First-principles data

Sc16Cu32Ga15Sb (Im-3m) (without spin polarization) was studied in r2SCAN meta-GGA, where its formation energy per atom equals -0.4 eV per atom. HfPdAgAl (F-43m) was studied in SCAN, where its formation energy per atom equals -0.6 eV per atom. CrIrTe (Cmcm) was studied in DFT (PBEsol) (remark: doubtful: it includes the strain energy of another functional's geometry), where its formation energy per atom equals -0.2 eV per atom. Hg3Se2Te (P3m1) was studied in r2SCAN meta-GGA, where its formation energy per atom equals -0.2 eV per atom. Within r2SCAN meta-GGA, TiCu2Ga3 (Cmmm) is found to have a formation energy per atom of -0.2 eV per atom. Y6ScIn (P4/mmm) was studied in r2SCAN meta-GGA, where its formation energy per atom equals -0.1 eV per atom. NiCuIn (F-43m) was studied in r2SCAN meta-GGA, where its formation energy per atom equals 0.1 eV per atom. InAl2P2Sb (Cm) was studied in PET-OMat-S (machine-learned potential), where its formation energy per atom equals -0.3 eV per atom. Zr2HgGa (P4/mmm) was studied in DFT-LDA (remark: doubtful: it includes the strain energy of another functional's geometry), where its formation energy per atom equals -0.6 eV per atom. Within r2SCAN meta-GGA, TaVO5 (Pnma) is found to have a formation energy per atom of -2.8 eV per atom. InGaAlP3 (P3m1) was studied in DFT (PBEsol), where its formation energy per atom equals -0.4 eV per atom. Within r2SCAN meta-GGA, ThTcAl (Pnma) is found to have a formation energy per atom of -0.4 eV per atom. Within r2SCAN meta-GGA, Ca12RhV7O32 (P1) is found to have a formation energy per atom of -2.9 eV per atom. InB4NAs4 (R3m) was studied in PET-MAD-S 1.6 (machine-learned potential), where its formation energy per atom equals -0.1 eV per atom. Mo3Ru (P2/m) was studied in DFT (PBEsol), where its formation energy per atom equals 0.1 eV per atom. Hf2MoSi6 (C222) was studied in AM05, where its formation energy per atom equals -0.6 eV per atom. V3Te4Se2 (C2/m) was studied in r2SCAN+rVV10, where its formation energy per atom equals -0.6 eV per atom. Sr2Pt4CuSb3 (P-4m2) was studied in r2SCAN meta-GGA, where its formation energy per atom equals -0.8 eV per atom. Within r2SCAN+rVV10, C12H10Br3N3O2 (P-1) is found to have a formation energy per atom of -0.2 eV per atom. Sc2IrGe2 (P4/mbm) was studied in r2SCAN meta-GGA, where its formation energy per atom equals -1.0 eV per atom. Within PBE+D3, Li2O (Fm-3m) is found to have a formation energy per atom of -2.0 eV per atom. When it is measured, the formation enthalpy is -597.9 kJ/mol (cubic, 298.15 K). NbGa (Cmcm) was studied in r2SCAN+SOC, where its formation energy per atom equals -0.4 eV per atom. Within r2SCAN meta-GGA, HfSc2Ru2Ga (I4/mmm) is found to have a formation energy per atom of -0.7 eV per atom. Within r2SCAN meta-GGA, Na3HfV2S6 (C2/m) is found to have a formation energy per atom of -1.5 eV per atom.